Crystal; Space group; Theory; Result
intermetallic SrCaSn₃; Cmcm, #63; r2SCAN; "quadrupole coupling size (Ca) 0.548 MHz; highest NQR line (Ca) 0.113 MHz"
GeWO₄; C2/c, #15; r²SCAN+U; "elastic constant (C44) 48.8 GPa; elastic constant (C55) 62.4 GPa; elastic constant (C66) 2.0 GPa; elastic constant (C15) 0.6 GPa; elastic constant (C25) 1.7 GPa; elastic constant (C35) -0.4 GPa"